MgCdSe2 [P-4m2] by DFT (PBEsol) => lowest optical phonon at the zone centre (negative if imaginary) 39.59 cm⁻¹
PdAgSrGe2 [I-4m2] by PET-MAD-S 1.6 (machine-learned potential) => lowest optical phonon at the zone centre (negative if imaginary) 60.47 cm⁻¹
ordered Cs0.5Rb0.5CdP [P4mm], ε_biax = +1.6% in the (001) plane by PBEsol0+SOC => lowest optical phonon at the zone centre (negative if imaginary) 63.13 cm⁻¹
Mg2SrBa2Sb4 [C2/m] by r2SCAN meta-GGA => lowest optical phonon at the zone centre (negative if imaginary) 62.41 cm⁻¹